First-principles data

Within r²SCAN+rVV10, ZnBaSb2 (Pnma, orthorhombic) is found to have a ⟨q_Bader⟩(Ba) of 1.28 e, a ⟨q_Bader⟩(Zn) of 0.29 e and a ⟨q_Bader⟩(Sb) of -0.79 e.
In3AsSb2 (P-3m1, trigonal) was studied in DFT-r2SCAN, where its density of electronic states g(E) within roughly 0.2 eV on either side of the Fermi level equals 0.534 states/eV per atom.
Within DFT-r2SCAN, In4MgSr5 (P4/mmm, tetragonal) is found to have a G-modulus of 17.9 GPa, an elastic modulus of 44.5 GPa, a Poisson's ratio σ of 0.24, a crystal density of 4.50 g/cc, a bulk modulus of 28.4 GPa and a universal anisotropy index (5G_V/GR + KV/KR − 6) of 2.1.
Sn2MnLa6S14 (P3, trigonal) was studied in DFT-HSE06, where its calculated energy gap equals 2.69 eV.
CsCd2 (Imma) was studied in HSEsol+SOC, where its density of electronic states g(E) within roughly 0.2 eV on either side of the Fermi level equals 0.595 states/eV per atom.
Within r²SCAN+rVV10, C13H9Cl2N5O2S (P-1, triclinic) is found to have a ΔE_hull of 370 meV per atom, a crystal binding energy relative to isolated atoms of 4.95 eV atom⁻¹ and a crystal density of 1.72 g/cc.
Sn6CuAu7Pd2 (Pm, monoclinic) was studied in r²SCAN+D3(BJ), where its density of electronic states g(E) within roughly 0.4 eV on either side of the Fermi level equals 0.332 states/eV per atom.
Within r²SCAN+rVV10, P6/mmm VB2(10-11) on Pmc21 AlInN2(010) [wurtzite (10-10)] is found to have a minimum distance across the interface d_min of 1.56 Å and a dipole-induced potential shift at the interface of 0.79 eV.